Compound & Space group & System & Theory & Remark & Result \\
\hline
TaPt & P4/mmm & - & DFT (LDA) & - & density of states within about 0.2 eV of the Fermi level 0.546 states/eV per atom; mean Fermi velocity 6.436 10⁵ m/s \\
NiTi & P21/m & - & DFT-HSE06 & - & density of states within about 0.2 eV of the Fermi level 0.261 states/eV per atom; mean Fermi velocity 4.131 10⁵ m/s \\
SbAl$_{4}$PAs$_{4}$ & Imm2 & external pressure of 6 GPa & DFT-HSE06 & - & density of states within about 0.2 eV of the Fermi level 0.169 states/eV per atom \\
Sr$_{2}$AuCoSi$_{2}$ & P-4m2 & - & DFT-HSE06 & not the ground state & density of states within about 0.2 eV of the Fermi level 0.381 states/eV per atom; spin polarisation near the Fermi level -0.14 %; largest spin moment on one atom 1.924 μB \\
Sc2CuGa2 & P4/mbm & (100) surface, 9.7 Å film & HSE12s & - & density of states within about 0.2 eV of the Fermi level 0.558 states/eV per atom \\
AgNi$_{2}$Ga & P4/mmm & - & DFT (LDA) & - & density of states within about 0.2 eV of the Fermi level 0.311 states/eV per atom \\